Computed values

With PBEsol with spin–orbit coupling, we obtain for TaRu3 in Pm-3m an EPC constant λ of 0.72, a share of the total EPC constant due to the three lowest-frequency phonon branches of 31 %, a SC transition temperature (Tc) of 5.4 K, a Tc^aniso of 5.9 K, a superconducting transition temperature from the McMillan formula of 5.7 K and an Allen–Dynes Tc of 5.9 K. Calculations on Ti3NiAl2O in Fd-3m with r²SCAN yield an EPC constant λ of 0.40, a share of the total EPC constant due to the three lowest-frequency phonon branches of 3 %, a SC transition temperature (Tc) of 0.52 K, a Tc^aniso of 0.53 K, a superconducting transition temperature from the McMillan formula of 0.58 K and an Allen–Dynes Tc of 0.59 K. With r²SCAN, we obtain for Cu4Si in I4/m an EPC constant λ of 0.27, a share of the total EPC constant due to the three lowest-frequency phonon branches of 31 %, a SC transition temperature (Tc) of 0.00 K, a Tc^aniso of 0.00 K, a renormalized Sommerfeld coefficient γ0(1 + λep) of 3.9 mJ/(K² mol of formula units) and an electronic density of states N(EF) for both spin directions of 0.26 per eV per atom. With PBEsol with spin–orbit coupling, we obtain for half-Heusler MgPtSb in F-43m an EPC constant λ of 0.36, a share of the total EPC constant due to the three lowest-frequency phonon branches of 56 %, a SC transition temperature (Tc) of 0.00 K, a Tc^aniso of 0.00 K, a renormalized Sommerfeld coefficient γ0(1 + λep) of 3.9 mJ/(K² mol of formula units) and an electronic density of states N(EF) for both spin directions of 0.40 per eV per atom. With PBEsol with spin–orbit coupling, we obtain for Y2BiSb in R-3m an EPC constant λ of 0.13, a share of the total EPC constant due to the three lowest-frequency phonon branches of 27 %, a SC transition temperature (Tc) of 0.00 K, a Tc^aniso of 0.00 K, a renormalized Sommerfeld coefficient γ0(1 + λep) of 1.8 mJ/(K² mol of formula units) and an electronic density of states N(EF) for both spin directions of 0.17 per eV per atom. With r²SCAN, we obtain for Sc2RuSi2 in C2/m an EPC constant λ of 0.42, a share of the total EPC constant due to the three lowest-frequency phonon branches of 21 %, a SC transition temperature (Tc) of 0.55 K, a Tc^aniso of 0.67 K, a superconducting transition temperature from the McMillan formula of 0.63 K and an Allen–Dynes Tc of 0.64 K. With r²SCAN, we obtain for SrCoB in P4/nmm an EPC constant λ of 0.07, a share of the total EPC constant due to the three lowest-frequency phonon branches of 19 %, a SC transition temperature (Tc) of 0.00 K, a Tc^aniso of 0.00 K, a renormalized Sommerfeld coefficient γ0(1 + λep) of 1.3 mJ/(K² mol of formula units) and an electronic density of states N(EF) for both spin directions of 0.17 per eV per atom. With PBEsol with spin–orbit coupling, we obtain for W3Mo in P2/m an EPC constant λ of 0.29, a share of the total EPC constant due to the three lowest-frequency phonon branches of 25 %, a SC transition temperature (Tc) of 0.00 K, a Tc^aniso of 0.00 K, a renormalized Sommerfeld coefficient γ0(1 + λep) of 5.3 mJ/(K² mol of formula units) and an electronic density of states N(EF) for both spin directions of 0.44 per eV per atom. Calculations on Sc2In2N in R-3m with r²SCAN yield an EPC constant λ of 0.47, a share of the total EPC constant due to the three lowest-frequency phonon branches of 33 %, a SC transition temperature (Tc) of 0.80 K, a Tc^aniso of 1.2 K, a superconducting transition temperature from the McMillan formula of 1.0 K and an Allen–Dynes Tc of 1.1 K. Experiment gives Pd2As (α) a superconducting temperature of 0.6 K. Calculations on Pd2As in Cmc21 with r²SCAN yield an EPC constant λ of 0.59, a share of the total EPC constant due to the three lowest-frequency phonon branches of 46 %, a SC transition temperature (Tc) of 1.0 K, a Tc^aniso of 1.1 K, a superconducting transition temperature from the McMillan formula of 1.2 K and an Allen–Dynes Tc of 1.2 K. Calculations on TaFeRu2 in Fm-3m with PBEsol yield a minority-spin electron-phonon coupling constant λ of 0.40 and a minority-spin transport electron-phonon coupling constant of 0.42. Calculations on Ca2RhAgN in P4/mmm with r²SCAN yield an EPC constant λ of 0.18, a share of the total EPC constant due to the three lowest-frequency phonon branches of 31 %, a SC transition temperature (Tc) of 0.00 K, a Tc^aniso of 0.00 K, a renormalized Sommerfeld coefficient γ0(1 + λep) of 5.4 mJ/(K² mol of formula units) and an electronic density of states N(EF) for both spin directions of 0.39 per eV per atom.